Calculated properties

With r2SCAN+rVV10, we obtain for AuRbTe3U (space group Cmcm, orthorhombic) a mean net atomic charge of Rb from Bader analysis of 0.79 e, a mean net atomic charge of Au from Bader analysis of -0.41 e, a mean net atomic charge of U from Bader analysis of 1.78 e and a mean net atomic charge of Te from Bader analysis of -0.72 e.